Task: estimate the r2SCAN+rVV10 result for Ba₄As₂S (I-42d).
Answer: vibrational entropy (50 K) 56.7 J/(mol K), vibrational entropy (100 K) 141.4 J/(mol K), vibrational entropy (200 K) 249.9 J/(mol K), vibrational entropy (298 K) 317.1 J/(mol K), vibrational entropy (600 K) 438.2 J/(mol K) and vibrational entropy (1000 K) 527.1 J/(mol K)

Task: estimate the r2SCAN meta-GGA result for Y₂ScAlO₆ (P2₁/c).
Answer: vibrational entropy (50 K) 7 J/(mol K), vibrational entropy (100 K) 33 J/(mol K), vibrational entropy (200 K) 104 J/(mol K), vibrational entropy (298 K) 171 J/(mol K), vibrational entropy (600 K) 320 J/(mol K) and vibrational entropy (1000 K) 441 J/(mol K)